DFT results

Formula; Symmetry; Method; Result; experimental value
Ag1 In1 Te2; #166; PBEsol; "lowest zone-center optical phonon frequency (negative if imaginary) 59.77 cm⁻¹; directionally averaged linear coefficient of thermal expansion (CTE) at 300 K 19.08 ×10⁻⁶ K⁻¹; thermodynamic Grüneisen parameter γth at 300 K 2.247; Cp(300 K) 103.48 J/(mol K); 298.15 K entropy 196.08 J/(mol K)"; Ag1 In1 Te2 (I-42d): linear thermal expansion coefficient 5.5 10⁻⁶/K
Ga2 Mg6 N1; #225; r²SCAN; "lowest zone-center optical phonon frequency (negative if imaginary) 84.28 cm⁻¹; directionally averaged linear coefficient of thermal expansion (CTE) at 300 K 18.04 ×10⁻⁶ K⁻¹; thermodynamic Grüneisen parameter γth at 300 K 1.538; Cp(300 K) 207.99 J/(mol K); 298.15 K entropy 254.52 J/(mol K)"; -
In2GaAlAs4; P-4m2; r²SCAN; "lowest zone-center optical phonon frequency (negative if imaginary) 52.99 cm⁻¹; directionally averaged linear coefficient of thermal expansion (CTE) at 300 K 5.616 ×10⁻⁶ K⁻¹; thermodynamic Grüneisen parameter γth at 300 K 0.729; Cp(300 K) 186.40 J/(mol K); 298.15 K entropy 270.56 J/(mol K)"; -
ordered Ga0.5Al0.5P0.5Sb0.5; #25; PET-OMAD-S (machine-learned potential); "lowest zone-center optical phonon frequency (negative if imaginary) 75.31 cm⁻¹; directionally averaged linear coefficient of thermal expansion (CTE) at 300 K 4.287 ×10⁻⁶ K⁻¹; thermodynamic Grüneisen parameter γth at 300 K 0.526; Cp(300 K) 45.02 J/(mol K); 298.15 K entropy 60.82 J/(mol K)"; -
Al1 N1 Y3; #221; PBEsol; "lowest zone-center optical phonon frequency (negative if imaginary) 140.8 cm⁻¹; directionally averaged linear coefficient of thermal expansion (CTE) at 300 K 7.885 ×10⁻⁶ K⁻¹; thermodynamic Grüneisen parameter γth at 300 K 1.254; Cp(300 K) 114.80 J/(mol K); 298.15 K entropy 147.35 J/(mol K)"; -
tetragonal ZrOS; -; r²SCAN; "lowest zone-center optical phonon frequency (negative if imaginary) 167.3 cm⁻¹; directionally averaged linear coefficient of thermal expansion (CTE) at 300 K 7.984 ×10⁻⁶ K⁻¹; linear thermal expansion coefficient perpendicular to the c axis at 300 K 8.276 ×10⁻⁶ K⁻¹; linear thermal expansivity along c at 300 K 7.401 ×10⁻⁶ K⁻¹; thermodynamic Grüneisen parameter γth at 300 K 1.758; Cp(300 K) 61.71 J/(mol K)"; -
Al2 Se3; #44; r²SCAN; "lowest zone-center optical phonon frequency (negative if imaginary) 59.92 cm⁻¹; directionally averaged linear coefficient of thermal expansion (CTE) at 300 K 8.456 ×10⁻⁶ K⁻¹; thermodynamic Grüneisen parameter γth at 300 K 0.554; Cp(300 K) 112.35 J/(mol K); 298.15 K entropy 156.25 J/(mol K)"; "Al2 Se3 (monoclinic, Cc): heat capacity 118 J/(mol K) (298.15 K); Al2 Se3 (phase not stated): standard entropy 157 J/(mol K) (298 K)"
Cu2InGaO4; C2/m; PET-OMAD-S (machine-learned potential); "lowest zone-center optical phonon frequency (negative if imaginary) 77.76 cm⁻¹; directionally averaged linear coefficient of thermal expansion (CTE) at 300 K 8.783 ×10⁻⁶ K⁻¹; thermodynamic Grüneisen parameter γth at 300 K 1.327; Cp(300 K) 161.28 J/(mol K); 298.15 K entropy 188.48 J/(mol K)"; -